Calculated properties

Q: What does DFT-r2SCAN give for Ta2CoIr5 in Amm2?
A: The bulk modulus B0 is 320 GPa.

Task: estimate the DFT-r2SCAN result for ScIrPdAl in F-43m.
Answer: Al 3p orbital occupancy per atom 2.3 and occupied Al 3p band center relative to the Fermi level -3.80 eV

Task: estimate the DFT-HSE06 result for S_P in K3InP2 in C2/c (1 of 8 replaced).
Answer: substitution energy E_sub -0.61 eV

Q: What does DFT-r2SCAN give for CuMgRhO4 in Imma?
A: The elastic modulus c44 is 78.4 GPa, the elastic modulus c55 is 77.0 GPa and the elastic modulus c66 is 38.0 GPa.

Task: estimate the DFT-HSE06 result for SrSb4Te6I2 in C2221.
Answer: calculated min. direct gap 1.19 eV and calculated Eg^SOC 1.06 eV

Task: estimate the r2SCAN+U result for Ni4Ta2O9 in P-3c1.
Answer: ω_max 801 cm⁻¹, mean phonon frequency 356 cm⁻¹, Debye temp. (from avg. phonon frequency) 683 K, largest phonon DOS gap 0 cm⁻¹, zero-point energy 66.2 meV atom⁻¹ and cV(298 K) 0.388 J g⁻¹ K⁻¹

Task: estimate the DFT-r2SCAN result for the N_Ge-Ga_Ge associate in Ge (germanium).
Answer: binding energy Eb for Ga_Ge[-] + N_Ge[+] -> (Ga_Ge–N_Ge)[0] (> 0 is attractive) 0.82 eV

Task: estimate the rVV10 result for 2H-VSe2 in P63/mmc.
Answer: lowest q = 0 optical phonon frequency ν_opt (minus sign if imaginary) 21.76 cm⁻¹

Q: What does r2SCAN with HSE06 band edges give for As_Ga in Ga4As3P in P-43m (remark: further charges may be stable)?
A: The spectral width of the emission at T = 300 K (e⁻ capture, initial q = +1) is 0.24 eV.

Task: estimate the DFT-HSE06 result for La2ScTiS6 in P21/c.
Answer: electronic contribution to the dielectric constant 7.15, optical refractive index 2.67, Δn 0.076, R (below Eg) 0.208 and electronic polarizability 35.6 Å³ per formula unit

Task: estimate the DFT-r2SCAN result for Au4Si in C2221.
Answer: ε1 at 633 nm -8.2 and ε2 at 633 nm 33

Task: estimate the DFT-HSE06 result for Ti_i in 1T-titanium disulphide in P-3m1 (remark: further charges may be stable).
Answer: donor level (+/0) above Ev 0.62 eV and donor level (+/0) below Ec 0.00 eV

Task: estimate the r2SCAN+U result for Sr3Cr2O7 in I4/mmm.
Answer: volume 12.2 Å³ per atom

Q: What does r2SCAN+rVV10 give for melt-quenched amorphous Si-Al-B-O-N (cation ratio Si:Al:B = 68:26:6, N/(N+O) = 0.45) (remark: a learned potential made the glass)?
A: The vibrational specific heat (harmonic, T = 500 K) is 0.986 J g⁻¹ K⁻¹ and the vibrational specific heat (harmonic, T = 600 K) is 1.05 J g⁻¹ K⁻¹.

Task: estimate the DFT-HSE06 result for the Sb_Si-P_Ge associate in zinc-blende SiGe (compositionally ordered alloy) (remark: P_Ge–Sb_Si(+2) can rearrange into a lower defect).
Answer: total magnetic moment in charge state +2 0 μB

Task: estimate the DFT-HSE06 result for Ge2SeS in P21/m.
Answer: minimum vertical separation between the two lowest conduction bands near the CBM (HSE06, up to 5 eV) 0.00 eV and limited conduction-band DOS effective mass from HSE06 1.08 m_e

Q: What does DFT-r2SCAN give for Y3Ag3Ge2Si in P-62m?
A: The αs (opaque sample) is 51 %, the luminous transmittance of a 10 nm thick film is 24 %, the hyperbolic spectral bandwidth Δ(ħω) is 0.00 eV and the average interband ε₂ between 800 and 2500 nm is 19.

Q: What does r2SCAN+rVV10 give for BaGdCuTe3 in Cmcm (at 600 K)?
A: The median phonon mean free path for heat conduction is 7.7 nm, the median group velocity vg of the heat carriers is 1.6 km/s and the median phonon scattering time for heat-carrying modes is 4.9 ps.

Q: What does DFT-r2SCAN give for Zr2TiPt9 in P4/mmm?
A: The ρλ along the worst axis is 68.9 ×10⁻¹⁶ Ω m².

Task: estimate the DFT-r2SCAN result for Mg3HfPd12 in P4/mmm.
Answer: reflectance at 450 nm 60 %, reflectance at 550 nm 58 %, reflectance at 633 nm 55 % and reflectance at 650 nm 54 %

Task: estimate the r2SCAN+rVV10 result for Nb2WSeS5 in Cm.
Answer: free-carrier plasma frequency 2.72 eV, rms electron group velocity at EF 3.13 ×10⁵ m/s, interconnect figure of merit ρλ 21.3 ×10⁻¹⁶ Ω m², lowest plasma frequency ωp 0.41 eV, ωp,max 3.35 eV and product of bulk resistivity and mean free path (ρ0λ) along the optimal axis 14.3 ×10⁻¹⁶ Ω m²

Task: estimate the DFT-r2SCAN result for Th3Pd20Ge6 in Fm-3m.
Answer: bulk modulus B0 160 GPa

Task: estimate the r2SCAN with HSE06 band edges result for amorphous ZrO2 with a crystalline W3Y metal gate, with 4.5 interfacial O atoms per nm² (remark: a learned potential made the glass; doubtful).
Answer: hole barrier height 4.179 eV

Q: What does DFT-HSE06 give for KSn2(PO4)3 in R-3?
A: The calculated Eg is 5.80 eV.